Computed values

Al4Mg3Ca3C4O4 (R-3m, #166); DFT-HSE06; atomic volume 12.0 Å3/atom